compound, space group, functional, result
Cd4MgSTe4, "R3m, No. 160", r2SCAN+SOC, cell volume V (hexagonal axes) 985.4 Å³; number of formula units Z 3
PtIrF8, "C2, No. 5", DFT (r2SCAN), cell volume V 254.8 Å³; number of formula units Z 2
La4ScGa3O12, P-1, DFT-PBEsol, cell volume V 241.7 Å³; number of atoms in the cell 20
cubic perovskite CsHgF3, -, DFT-PBEsol, cell volume V 97.26 Å³; number of atoms in the cell 5
Cu2AuAl, Fm-3m, DFT (r2SCAN), cell volume V 219.5 Å³; number of atoms in the cell 16
GdGaI, "P-3m1, No. 164", r2SCAN+rVV10, cell volume V 174.9 Å³; number of atoms in the cell 6
Ca5Mg4(AsO4)6, "I4_122, No. 98", DFT (r2SCAN), cell volume V 1884 Å³; number of atoms in the cell 156
InBr, "Fm-3m, No. 225", vdW-DF3-opt1, cell volume V 276.0 Å³; number of atoms in the cell 8
MgCdSi2As4, "I-4, No. 82", MACE-MPA-0 (machine-learned potential), cell volume V 390.5 Å³; number of formula units Z 2; volume per atom 24.40 Å³
Nb6MoMn, "Cmmm, No. 65", DFT-PBEsol, cell volume V (Z = 2) 261.1 Å³; volume per atom 16.32 Å³
Ba2BiCoO6, "I4/mmm, No. 139", r2SCAN+U, cell volume V 282.6 Å³; number of formula units Z 2
Sn3GeSe4, "Imma, No. 74", DFT (LDA), cell volume V 784.6 Å³; number of atoms in the cell 32